{"formula": "RbBSe3", "sg": "P21/c", "xc": "r²SCAN+rVV10", "energy above hull [meV/atom]": 0.0, "cohesive energy [eV/atom]": 3.71, "density [g/cm³]": 4.19}
{"formula": "PtEr", "sg": "Pnma", "xc": "DFT-r2SCAN", "states at the Fermi level per eV per atom of its element (Er 5d)": 0.64, "states at the Fermi level per eV per atom of its element (Pt 5d)": 0.11}
{"formula": "Cu3Sn", "sg": "P63/mmc", "case": "+1% biaxial strain in the (0001) plane", "xc": "PET-OMAD-S (machine-learned potential)", "lowest optical phonon at the zone centre (negative if imaginary) [cm⁻¹]": 68.70}
{"formula": "AgSrI6", "sg": "P-1", "xc": "SOGGA", "density of states within about 0.4 eV of the Fermi level [states/eV per atom]": 0.370}
{"formula": "CuLaGeN", "sg": "P4/nmm", "xc": "DFT-r2SCAN", "states at the Fermi level per eV per atom of its element (La 5d)": 0.23, "states at the Fermi level per eV per atom of its element (La 4f)": 0.061, "states at the Fermi level per eV per atom of its element (Cu 3d)": 0.10, "states at the Fermi level per eV per atom of its element (Ge 4s)": 0.031, "states at the Fermi level per eV per atom of its element (Ge 4p)": 0.27, "states at the Fermi level per eV per atom of its element (N 2p)": 0.080}
{"formula": "YCuW2O8", "sg": "P-1", "xc": "DFT-r2SCAN", "energy above hull [meV/atom]": 21, "cohesive energy [eV/atom]": 6.35, "density [g/cm³]": 6.97, "formation energy with spin-orbit coupling [eV/atom]": -2.448}
{"formula": "C14H8N2", "sg": "P21/c", "xc": "DFT-HSE06", "calculated band gap [eV]": 2.85}
{"formula": "SnAuMgLi", "sg": "F-43m", "case": "mobile holes (h⁺)", "xc": "r²SCAN + SOC", "remark": "The undoped crystal's own electrons and holes change the coefficient by 10 μV/K or more up to 10²⁰ per cm³ at 300 K, up to 10²¹ at 600 K and up to 10²¹ at 900 K, and the second set's often at heavier doping and lower temperature too. Those values, of which some even have their sign reversed, hang on the overlap, and on giving electrons and holes the same relaxation time. r2SCAN can close a real gap. HSE06 gives these bands no gap", "Seebeck coefficient at 300 K (doping 1e+18 per cm³) [μV/K]": 0, "Seebeck coefficient at 300 K (doping 1e+19 per cm³) [μV/K]": 0, "Seebeck coefficient at 300 K (doping 1e+20 per cm³) [μV/K]": 0, "Seebeck coefficient at 300 K (doping 1e+21 per cm³) [μV/K]": 1}
{"formula": "In2TaTi5", "sg": "I4/mmm", "xc": "DFT-r2SCAN", "resistivity times mean free path along worst axis [×10⁻¹⁶ Ω m²]": 61.3}
{"formula": "ReSrF6", "sg": "R-3", "xc": "DFT-r2SCAN", "magnetic moment [μB per atom]": 0.00}
{"formula": "Ru3Mn", "sg": "Pmmn", "xc": "DFT-r2SCAN", "plasma frequency [eV]": 3.43, "rms Fermi velocity [×10⁵ m/s]": 2.80, "resistivity times mean free path [×10⁻¹⁶ Ω m²]": 12.8, "lowest plasma frequency [eV]": 2.37, "highest plasma frequency [eV]": 4.32, "resistivity times mean free path along best axis [×10⁻¹⁶ Ω m²]": 7.95}
{"formula": "Ta2CrSe6", "sg": "C2/m", "case": "(20-1) surface, terminated by 3 Se over CrTa2", "xc": "r²SCAN+rVV10", "work function [eV]": 4.99}
{"formula": "TaGaPtTe5", "sg": "P63mc", "xc": "r²SCAN+rVV10", "magnetic moment [μB per atom]": 0.00}
{"formula": "PrOBr", "sg": "P4/nmm", "case": "F on O's site, in the growth that favours it most", "xc": "r²SCAN+rVV10 with HSE06 band edges", "remark": "further charges may be stable", "formation energy with Fermi level in mid gap [eV]": -1.57}
{"formula": "Fe2Co3PtNi2", "sg": "Pmm2", "xc": "DFT-PBEsol", "volume [Å³ per atom]": 11.3}
{"formula": "mcbirneyite (copper(II) orthovanadate)", "xc": "r²SCAN+U+rVV10", "largest atomic moment [μB]": 0.72, "magnetisation [T]": 0.00, "lead of parallel spins over the best other order [meV per magnetic atom]": -5}